At the HISS level, Cd8SeTe7 in Pmm2 shows a conduction-band effective mass of 0.12 m0. According to N12, BaCoTaO5 in C2/c, #15 has a DOS within ~0.4 eV of E_F of 0.333 states/eV per atom, a spin polarization around the Fermi energy of -89.58 % and a highest spin moment of any atom of 2.687 μ_B. According to DFT-PBEsol, TiSiGe in P2/c, #13 (-4.5% (010) biaxial strain) has a DOS within ~0.4 eV of E_F of 0.384 states/eV per atom, a ΔE vs. the undeformed cell of 67.13 meV per atom and an average in-plane normal stress (+ tensile, − compressive) of -18.00 GPa. At the r2SCAN+U level, Mg14ZnCoO16 in P4/mmm, #123 (remark: without LO-TO splitting) shows a top zone-centre optical mode of 630 cm⁻¹.